Calculated properties

At the r²SCAN level, KAgP2O6 (P2_1/c) shows a unit cell volume (Z = 4) of 590.8 Å³.
At the PBE level, Ca2Er2Mg3 (I4/mmm) shows a unit cell volume of 421.5 Å³ and a number of formula units Z of 2.
At the SevenNet-l3i5 (machine-learned potential) level, YMo6S8 (R-3) shows a unit cell volume (hexagonal axes, 45 atoms) of 825.6 Å³ and a volume per atom of 18.35 Å³.
According to r2SCAN+rVV10, NaLiTe (Pnma) has a unit cell volume (12 atoms) of 289.2 Å³.
According to r²SCAN, Tl3TaS4 (I-43m) has a unit cell volume of 464.8 Å³ and a number of atoms in the cell of 16.
At the r2SCAN+D4 level, Pt5Ag7 (Pm) shows a unit cell volume of 192.8 Å³, a number of formula units Z of 1 and a volume per atom of 16.07 Å³.
According to PET-OMAD-S (machine-learned potential), In3GaAs2Sb2 (P-4m2) has a unit cell volume of 238.9 Å³ and a number of formula units Z of 1.
At the PET-MAD-S 1.6 (machine-learned potential) level, ZrS2 (I4_1/amd) shows a unit cell volume (Z = 4) of 287.5 Å³.
At the r²SCAN level, SrLi6F8 (R-3) shows a unit cell volume (hexagonal axes, Z = 3) of 471.5 Å³ and a volume per atom of 10.48 Å³.
According to PBE+D3(BJ), MoSeTe (R3m) has a unit cell volume (hexagonal axes, 9 atoms) of 195.8 Å³.
According to PBE, Au2Na3Ag3Se4 (Cm) has a unit cell volume of 647.7 Å³, a number of atoms in the cell of 24 and a volume per atom of 26.99 Å³.
According to PBE+U, Ba4CrO6 (R-3c) has a unit cell volume (hexagonal axes) of 1160 Å³, a number of atoms in the cell of 66 and a volume per atom of 17.57 Å³.
At the SevenNet-l3i5 (machine-learned potential) level, Sr2TiRuO6 (I4/m) shows a unit cell volume (20 atoms) of 247.4 Å³ and a volume per atom of 12.37 Å³.
At the OFR2 level, Sc2ZrGa (Pmm2) shows a unit cell volume of 83.39 Å³, a number of formula units Z of 1 and a volume per atom of 20.85 Å³.
According to LDA, La2Pt3Pd3 (P-4m2) has a unit cell volume (8 atoms) of 141.1 Å³ and a volume per atom of 17.64 Å³.
According to r2SCAN+U, GaCrF6 (R-3) has a unit cell volume (hexagonal axes) of 278.6 Å³ and a number of atoms in the cell of 24.
At the OFR2 level, BaCaO2 (P4/mmm) shows a unit cell volume of 70.45 Å³, a number of formula units Z of 1 and a volume per atom of 17.61 Å³.
According to PBEsol, TiTa2W3N6 (P3m1) has a unit cell volume of 121.8 Å³ and a number of formula units Z of 1.
At the HSE06 level, CsLaSTe (R3m) shows a unit cell volume (hexagonal axes) of 451.8 Å³, a number of formula units Z of 3 and a volume per atom of 37.65 Å³.
According to r²SCAN, Ti2Pb (Cmcm) has a unit cell volume (Z = 4) of 227.6 Å³ and a volume per atom of 18.97 Å³.
According to r²SCAN, Sr2VN3 (C2/c) has a unit cell volume (48 atoms) of 770.4 Å³ and a volume per atom of 16.05 Å³.
At the PBE level, CrGeTe2 (P-3m1) shows a unit cell volume (4 atoms) of 101.9 Å³ and a volume per atom of 25.48 Å³.
At the optB88-vdW level, W2SSe3 (C2/m) shows a unit cell volume of 499.3 Å³, a number of formula units Z of 4 and a volume per atom of 20.81 Å³.
According to rVV10, ScBN2 (Amm2) has a unit cell volume (Z = 6) of 277.3 Å³.
According to PET-OMAD-S (machine-learned potential), SnSi2 (Fm-3m) has a unit cell volume of 269.2 Å³ and a number of formula units Z of 4.
According to r²SCAN, Sr2IrRuFe2Si4 (C222) (remark: doubtful) has a unit cell volume (20 atoms) of 353.1 Å³.
At the r²SCAN level, SrLiBi (P6_3/mmc) shows a unit cell volume of 177.8 Å³ and a number of formula units Z of 2.
According to PET-OMat-S (machine-learned potential), W3Ni2Al4 (C222) has a unit cell volume (Z = 2) of 259.0 Å³.
According to PBEsol+D3(BJ), AgBi3O6 (P2/m) has a unit cell volume of 144.9 Å³ and a number of formula units Z of 1.
At the EAM (force field) level, Fe2Pd2Ni5 (C2/m) shows a unit cell volume (Z = 2) of 217.1 Å³ and a volume per atom of 12.06 Å³.
According to PBEsol, defect chalcopyrite CdGa2Se4 (I-4) has a unit cell volume of 353.5 Å³, a number of atoms in the cell of 14 and a volume per atom of 25.25 Å³.
According to r²SCAN, MgSnN2 (I4_1/amd) has a unit cell volume of 178.5 Å³ and a number of atoms in the cell of 16.